| Compound | Symmetry | System | Functional | Result | observed |
|---|---|---|---|---|---|
| C₂H₆Cl₂SO | P2₁, #4 | at 2 gigapascals | rVV10 | softest optical mode frequency at q = 0 (negative if unstable) 46.89 1/cm | - |
| ZrSi2 | Cmcm | -3% uniaxial strain along [100] | r2SCAN meta-GGA | softest optical mode frequency at q = 0 (negative if unstable) 153.7 1/cm | - |
| CaO₄Zn₃ | P4̄m2, #115 | - | MACE-MPA-0+D3(BJ) (machine-learned potential) | softest optical mode frequency at q = 0 (negative if unstable) 77.17 1/cm | - |
| AsGeK | P3m1, #156 | - | PBEsol+D3 | softest optical mode frequency at q = 0 (negative if unstable) 96.88 1/cm | - |
| NaIn3P2Te2 | P-4m2 | -1% biaxial strain in the (001) plane | DFT (PBEsol) | softest optical mode frequency at q = 0 (negative if unstable) 18.37 1/cm | - |
| IrMnP₂Sr | I4̄m2, #119 | - | HSE06 hybrid DFT | softest optical mode frequency at q = 0 (negative if unstable) 98.26 1/cm | - |
| Au₃Li | P4/mmm, #123 | cell parameters taken from Au₃Zn | HSE06 hybrid DFT | softest optical mode frequency at q = 0 (negative if unstable) 57.89 1/cm | - |
| AlBAs2 | R3m | -2% uniaxial strain along [1-100] | DFT (PBEsol) | softest optical mode frequency at q = 0 (negative if unstable) 82.67 1/cm | - |
| cubic barium fluoride | - | biaxially strained by -1% in the (001) plane | DFT (PBEsol) | softest optical mode frequency at q = 0 (negative if unstable) 186.9 1/cm; directionally averaged lattice thermal conductivity κL at 300 K 7.733 W m⁻¹ K⁻¹; phonon thermal conductivity κph in the plane normal to c at 300 K 7.673 W m⁻¹ K⁻¹; phonon thermal conductivity along the c-axis at 300 K 7.853 W m⁻¹ K⁻¹; average κL at 300 K (isotopically pure) 7.754 W m⁻¹ K⁻¹ | unstrained BaF2 (Fm-3m): thermal conductivity = 11.7 W/(m K), thermal conductivity = 0.109 W/(cm K) (single crystal, 305 K); unstrained BaF2 (fluorite, Fm-3m): thermal conductivity = 11.72 W/(m K) (single crystal, 286 K) |
| AlCu₂Mo | P4/mmm, #123 | - | DFT (PBEsol) | softest optical mode frequency at q = 0 (negative if unstable) 154.4 1/cm; basal-plane ρe-ph at 300 K 20.20 micro-ohm cm; phonon-limited resistivity along the c axis at 300 K 20.17 micro-ohm cm; electron-phonon coupling strength λ 0.302; 300 K electron mean free path 7.532 nm | - |
| AuI₂Na₃ | I4/mmm, #139 | - | r2SCAN meta-GGA | softest optical mode frequency at q = 0 (negative if unstable) 22.64 1/cm; direction-averaged optical dielectric constant 3.844; static refractive index n(0) averaged over directions 1.961; optical birefringence (extraordinary minus ordinary) -0.029 | - |
| CHf₃N₃Ti | I4mm, #107 | - | DFT (PBEsol) | softest optical mode frequency at q = 0 (negative if unstable) 135.6 1/cm; basal-plane ρe-ph at 300 K 14.78 micro-ohm cm; phonon-limited resistivity along the c axis at 300 K 32.59 micro-ohm cm; electron-phonon coupling strength λ 0.523; 300 K electron mean free path 6.144 nm | - |